{"compound": "YCd2AsO6", "space_group": "R3", "method": "SevenNet-l3i5+D3(BJ) (machine-learned potential)", "wavenumber of the lowest-lying optical phonon at the Brillouin zone centre (negative if imaginary) [cm^-1]": 83.62}
{"compound": "WCoB", "space_group": "Pnma, No. 62", "system": "(100)-oriented surface, top layer B, then Co", "method": "DFT (r2SCAN)", "B surface-atom displacement along the outward normal, referenced to the slab center [angstrom]": -0.23}
{"compound": "monoclinic SrBi2O4 (100) contacted by cubic Ag (100)", "method": "r2SCAN+rVV10 with HSE06 band edges", "remark": "this method failed a lab check: a barrier's change between two metals on one substrate", "electron barrier height [eV]": 1.13, "hole barrier height [eV]": 2.40}
{"compound": "Cu2ZrO4", "space_group": "I41/a", "method": "DFT (r2SCAN)", "G [GPa]": 82, "elastic modulus (E) [GPa]": 219}
{"compound": "KBaHgBi", "space_group": "F-43m, No. 216", "method": "r2SCAN+SOC", "valence-band spin splitting Δv [meV]": 99, "VB spin-splitting coefficient α [eV Å]": 1.6, "conduction band spin-splitting energy [meV]": 12}
{"compound": "Zr-Ta-Cu metallic glass (19 at.% Ta and 10 at.% Cu, balance Zr)", "method": "DFT (r2SCAN)", "remark": "a learned potential made the glass; some cells are partly ordered", "constant-volume specific heat (harmonic approximation, 100 K) [J g⁻¹ K⁻¹]": 0.177, "constant-volume specific heat (harmonic approximation, 150 K) [J g⁻¹ K⁻¹]": 0.206, "constant-volume specific heat (harmonic approximation, 200 K) [J g⁻¹ K⁻¹]": 0.219, "constant-volume specific heat (harmonic approximation, 250 K) [J g⁻¹ K⁻¹]": 0.225, "constant-volume specific heat (harmonic approximation, 300 K) [J g⁻¹ K⁻¹]": 0.228, "constant-volume specific heat (harmonic approximation, 400 K) [J g⁻¹ K⁻¹]": 0.232}
{"compound": "Ba6Mg7F26", "space_group": "Immm, No. 71", "system": "(011)-oriented surface, top layer F, then Mg, from the bulk band edges", "method": "hybrid DFT (HSE06)", "valence band maximum below the vacuum level [eV]": 9.4}
{"compound": "ordered GaP0.8Sb0.2", "space_group": "R3m, No. 160", "method": "SevenNet-0 (machine-learned potential)", "volume per atom [Å³/atom]": 22}
{"compound": "CoTe5", "space_group": "P2/m", "system": "at 1 GPa", "method": "BEEF-vdW", "wavenumber of the lowest-lying optical phonon at the Brillouin zone centre (negative if imaginary) [cm^-1]": -36.18}
{"compound": "IO2F (iodine dioxide fluoride)", "space_group": "Cc, No. 9", "system": "biaxially strained by +3% in the (010) plane, cell otherwise fixed", "method": "r2SCAN+D3(BJ)", "remark": "doubtful: it relaxed to a cell whose proportions differ from the given one's by over 8%", "wavenumber of the lowest-lying optical phonon at the Brillouin zone centre (negative if imaginary) [cm^-1]": 79.72}
{"compound": "ordered Mg0.5Zn0.5O", "space_group": "Cmmm, No. 65", "method": "DFT (r2SCAN)", "volume per atom [Å³/atom]": 12}
{"compound": "MgSO4", "space_group": "I-4", "system": "-1% uniaxial strain along [001]", "measured": "unstrained MgSO4 (orthorhombic): density = 2.908 g/cm³ (calculated from X-ray cell)", "method": "hybrid DFT (HSE06)", "cell parameter a [angstrom]": 5.271, "unit-cell parameter c [angstrom]": 7.577, "D_calc [g/cc]": 1.898, "avg. NN distance rNN [angstrom]": 1.536, "shortest O–X distance (X in the first shell) [angstrom]": 1.458, "distance from O to its farthest first-shell neighbor [angstrom]": 1.458}
{"compound": "Ba5Sb2OS", "space_group": "P4/mmm, No. 123", "method": "r2SCAN0", "theoretical lowest direct band-gap energy E_dir [eV]": 1.948}
{"compound": "Sr2InTaO6", "space_group": "P21/c", "system": "electrons", "method": "HSE06+SOC", "Seebeck coefficient at room temperature and a carrier concentration of 1e+18 cm⁻³ [uV/K]": -506, "Seebeck coefficient at room temperature and a carrier concentration of 1e+19 cm⁻³ [uV/K]": -314, "Seebeck coefficient at room temperature and a carrier concentration of 1e+20 cm⁻³ [uV/K]": -150, "Seebeck coefficient at room temperature and a carrier concentration of 1e+21 cm⁻³ [uV/K]": -48}
{"compound": "LiGaPaCl6", "space_group": "P-31c", "method": "r2SCAN+rVV10 shifted to the HSE06 gap", "static refractive index n(0)": 1.78, "high-frequency dielectric constant": 3.18, "refractive index at 589 nm": 1.82, "optical birefringence (λ → ∞)": 0.006, "birefringence value (Δn) at λ = 589 nm": 0.005, "Abbe value": 35}
{"compound": "La2CuSb4", "space_group": "P-4m2", "method": "r2SCAN+rVV10", "formation energy from the elements [eV/atom]": -0.9}
{"compound": "Na3YBi2Se6", "space_group": "C2/m, No. 12", "method": "r2SCAN+rVV10", "Bader volume averaged over Na sites [Å^3]": 9.6, "Bader volume averaged over Y sites [Å^3]": 15.3, "Bader volume averaged over Bi sites [Å^3]": 23.1, "Bader volume averaged over Se sites [Å^3]": 36.9}
{"compound": "CaNiGeSi2", "space_group": "I4mm, No. 107", "method": "DFT (r2SCAN)", "wavelength of the dip in reflectivity [nm]": 600, "dip reflectance [%]": 51}
{"compound": "CaAl2SiO6", "space_group": "P21/c", "method": "r2SCAN+SOC", "valence-band spin splitting Δv [meV]": 0.00, "VB spin-splitting coefficient α [eV Å]": 0.00, "conduction band spin-splitting energy [meV]": 0.00, "spin-splitting parameter α of the conduction band [eV Å]": 0.00}
{"compound": "Sc2ZrRh3", "space_group": "Cmmm, No. 65", "method": "DFT (r2SCAN)", "Sc 3d partial density of states at the Fermi level per eV per Sc atom": 0.48, "Zr 4d partial density of states at the Fermi level per eV per Zr atom": 0.79, "Rh 4d partial density of states at the Fermi level per eV per Rh atom": 0.60}
{"compound": "Ba4SbAsO", "space_group": "I4mm, No. 107", "method": "hybrid DFT (HSE06)", "high-frequency dielectric constant": 7.41, "refractive index": 2.72, "Δn": 0.049, "below-bandgap Fresnel reflectance": 0.214, "electronic contribution to the polarizability [Å³ per formula unit]": 39.3}
{"compound": "K4YNp3S8", "space_group": "R-3m", "method": "r2SCAN+rVV10", "net magnetic moment μ [Bohr magnetons per atom]": 0.8}
{"compound": "Zr2FePdBi2", "space_group": "I-42d, No. 122", "method": "DFT (r2SCAN)", "G [GPa]": 53.2, "elastic modulus (E) [GPa]": 140, "ν": 0.31, "D_calc [g/cc]": 9.96, "incompressibility K [GPa]": 124, "universal elastic anisotropy (AU)": 0.16}
{"compound": "Mg3Nb6O11", "space_group": "P-3m1, No. 164", "system": "(0001)-oriented surface, top layer Mg, then Mg and 3 O and, on the other side, top layer Mg, then 3 O", "method": "DFT (r2SCAN)", "mean specific surface energy [J/m2]": 1.65, "mean surface stress (fxx + fyy)/2 (tension positive) [N/m]": -1.3}